Computed values

Task: estimate the r²SCAN + spin-orbit coupling result for electrons in α-Zr2O(PO4)2 (space group C2/m).
Answer: S (600 K, doping 1e+18 cm⁻³) -707 uV/K, S (600 K, doping 1e+19 cm⁻³) -508 uV/K, S (600 K, doping 1e+20 cm⁻³) -310 uV/K and S (600 K, doping 1e+21 cm⁻³) -118 uV/K

Q: What does r2SCAN meta-GGA give for triiron aluminide (space group P63/mmc)?
A: The average QTAIM atomic volume of Fe is 13.6 Å^3 and the average QTAIM atomic volume of Al is 8.2 Å^3.

Task: estimate the r2SCAN meta-GGA result for YZr4O9 (space group P1).
Answer: hull distance 83 meV per atom, cohesion energy 7.39 eV per atom and mass density 5.77 g/cm^3

Q: What does r²SCAN+U give for Y2V2O7 (space group Fd-3m)?
A: The d_NN(V–O) is 1.94 Å and the d_NN(Y–O) is 2.17 Å.

Q: What does r²SCAN+rVV10 give for Hg substituting for Ga in InGa2AlSb4 (space group P-42m) (1 in 8) (remark: doubtful)?
A: The substitution energy is 0.9 eV.

Q: What does rVV10 give for Hf2SnS3Se3 (space group P3m1) ((0001) plane strained biaxially by -3%)?
A: The lowest zone-centre optic mode frequency (negative when imaginary) is 18.77 cm-1.

Q: What does r2SCAN meta-GGA give for a Zr substitutional on Hf adjacent to a La substitutional on Hf in o-hafnium oxide (space group Pca21) (remark: the host may rearrange around La_Hf–Zr_Hf(+1))?
A: The trap level E_t − E_v (1+/0) is -0.02 eV.

Q: What does HSE06 hybrid DFT give for a neutral La-site vacancy (8-fold site) in La5SnGe2 (space group Fmmm) (32 atoms/cell)?
A: The density of electronic states g(E) within roughly 0.4 eV on either side of the Fermi level is 0.705 states/eV per atom.

Task: estimate the r²SCAN+rVV10 result for Cc Cu2SiSe3 (010) covered by Fd-3m HfW2 (110).
Answer: shortest interatomic distance across the interface 2.43 Å and interface dipole Δ -0.55 eV

Q: What does r2SCAN meta-GGA give for sodium niobate (01-15) (space group R3c)?
A: The surface energy per unit area is 1.0 J m⁻².

Task: estimate the r²SCAN+rVV10 result for K2NiVSe4 (space group Fddd).
Answer: occupation n_3p per K atom 6.0, normalized first moment of the occupied K 3p projected density of states about the VBM -14.21 eV, occupation n_3d per Ni atom 8.7, normalized first moment of the occupied Ni 3d projected density of states about the VBM -2.00 eV, occupation n_3d per V atom 3.9 and normalized first moment of the occupied V 3d projected density of states about the VBM -2.55 eV

Task: estimate the r²SCAN+U result for Mn2Fe(PO4)3 (space group C2/c) (T/K = 300).
Answer: cubic anharmonic force as a percentage of the harmonic force at classical thermal displacements 14, four-phonon share of heat-carrying phonon scattering in per cent 25 and tunnelling contribution as a percentage of thermal conductivity 50

Q: What does DFT (PBEsol) give for HfTiMoCu (space group P4mm)?
A: The V/N is 16 Å³ per atom.

Task: estimate the r2SCAN meta-GGA result for BaYbAgS3 (space group C2/m).
Answer: average QTAIM atomic volume of Ag 20.6 Å^3, average QTAIM atomic volume of Ba 25.9 Å^3, average QTAIM atomic volume of Yb 14.9 Å^3 and average QTAIM atomic volume of S 28.2 Å^3

Task: estimate the r²SCAN+rVV10 result for Ba5As3 (space group P63/mcm).
Answer: slope of E_g versus pressure 34.6 meV/GPa, theoretical V(dE_g/dV) -1.02 eV, theoretical V(∂E_g^dir/∂V) -1.04 eV, logarithmic volume derivative of the magnetic moment 0.03 and bulk modulus 29.5 GPa

Task: estimate the r2SCAN meta-GGA result for a neutral Ti-on-Pt antisite defect in TiPtCuAl (space group F-43m) (supercell size: 32 atoms, reference: pure elements).
Answer: energy of formation 3.2 eV